{"compound": "calcium hafnium vanadium oxide CaHfV₂O₈", "space_group": "I4̄m2", "system": "T/K = 600", "method": "DFT (r2SCAN)", "frequency below which heat is carried in 100 nm grains (50%) [cm-1]": 79, "frequency below which heat is carried in 100 nm grains (90%) [cm-1]": 357}
{"compound": "aluminum chromium oxide Al₂CrO₅", "space_group": "C2/c", "system": "T/K = 300", "method": "r2SCAN+U", "frequency below which heat is carried in 100 nm grains (50%) [cm-1]": 152, "frequency below which heat is carried in 100 nm grains (90%) [cm-1]": 368}